Computed values

Within PBEsol, Zn₆CuMn in P4/mmm, no. 123 (ε_biax = +2% in the (001) plane) is found to have a net magnetic moment of 0.38 μB/atom.
Ca2Rh2Zn3 in C2/m was studied in r2SCAN, where its elastic constant (C46) equals -1.6 GPa.
Within r2SCAN, Ni₂Mg₂Ca₅ in Cmce, no. 64 is found to have an interband ε2 (3 eV) of 6.4 and an interband ε2 (5 eV) of 1.7.
Within r2SCAN, TiAgTeO₆ in C2/c, no. 15 (T = 600 K) is found to have a cubic forces at classical thermal displacements percent of harmonic of 21, a four phonon percent of heat carrying phonons scattering of 14 and a tunnelling percent of conductivity of 13.
GeSiAs₂ in P2/m, no. 10 was studied in r2SCAN, without spin-orbit coupling, at 300 K, where its density-of-states mass of the electrons equals 0.76 mₑ and its density-of-states mass of the holes equals 0.51 mₑ.
Within r2SCAN, SnRh₄Mg₃ in R3̄m, no. 166 is found to have a plasma frequency of 5.40 eV, a rms Fermi velocity of 7.43 ×10⁵ m/s, a resistivity times mean free path of 12.9 ×10⁻¹⁶ Ω m², a lowest plasma frequency of 5.17 eV, a highest plasma frequency of 5.52 eV and a resistivity times mean free path along best axis of 12.4 ×10⁻¹⁶ Ω m².
Pt₂LaGe₃ in I4/mmm, no. 139 was studied in r2SCAN, where its resistivity times mean free path along worst axis equals 25.4 ×10⁻¹⁶ Ω m².
Ir₃BaO₆ in C2/m, no. 12 was studied in r2SCAN, where its largest atomic moment equals 0.16 μB, its magnetisation equals 0.08 T, its size of the spin polarisation at Fermi level equals 70 % and its lead of parallel spins over the best other order equals 6 meV per magnetic atom.
amorphous Al₂O₃-doped SnO₂ (17 mol% Al₂O₃) was studied in r2SCAN+rVV10 (remark: a learned potential made the glass), where its harmonic heat capacity (500 K) equals 0.511 J/(g K) and its harmonic heat capacity (600 K) equals 0.531 J/(g K).
GaIr₂Y₃ in P4/mmm, no. 123 was studied in r2SCAN, where its shear modulus equals 29.7 GPa, its Young's modulus equals 81.5 GPa, its Poisson ratio equals 0.37, its density equals 9.55 g/cm³, its hydrostatic bulk modulus equals 104 GPa and its universal anisotropy index equals 4.9.
Co₄ReTi in F4̄3m, no. 216 (using the TiMnCo₄ cell parameters) was studied in r2SCAN, where its net magnetic moment equals 1.20 μB/atom.
Within r2SCAN+rVV10, UKH₂Cl₈ in P1̄, no. 2 is found to have a net magnetic moment of 0.08 μB/atom.